When HfMoCo5ZnGa2 [C2/m] is calculated with r²SCAN, the net magnetic moment is 0.00 μB/atom.
We ran r2SCAN+rVV10 on TiTaSe [P4/nmm] and found that its net magnetic moment is 0.00 μB/atom.
When CoAg [P4/nmm] (in the unit cell of CoPt) is calculated with PBEsol+SOC, the net magnetic moment is 0.78 μB/atom.
We ran r²SCAN on Dy2Se3 [Pnma] (remark: 4f moments left out) and found that its net magnetic moment is 0.00 μB/atom.
We ran r²SCAN on BaYPd2 [Pmmn] and found that its net magnetic moment is 0.00 μB/atom.
We ran r²SCAN on rock salt SrO and found that its net magnetic moment is 0.00 μB/atom.
We ran r²SCAN on Ba2MnAlN3 [Cmce] and found that its net magnetic moment is 0.00 μB/atom.
We ran PBEsol on Fe6InSb [P4/mmm] (+3.6% biaxial strain in the (001) plane, other dimensions held) and found that its net magnetic moment is 1.82 μB/atom.